DFT results

## K2NaIrH6 (space group Fm-3m)
r²SCAN+SOC results
unit cell volume (Z = 4): 515.9 Å³